Computed values

Formula	Space group	System	Functional	Result
LiAgNpCl₆	P3̄1c	-	r²SCAN+rVV10	ΔHf -1.9 eV atom⁻¹
Ba4Ag4Si2Te9	Pbam	-	r²SCAN and r²SCAN+rVV10	ωLO,max 374 cm⁻¹
MgTe	F4̄3m	iron substituting for magnesium (FeMg), in the growth that favours it most	r²SCAN+rVV10 with HSE06 band edges	defect formation energy at mid-gap 0.61 eV
LiLuTe₂(112̄0)	R3̄m	18.9 Å film	hybrid DFT (HSE06)	surface energy σ 0.6 J/m²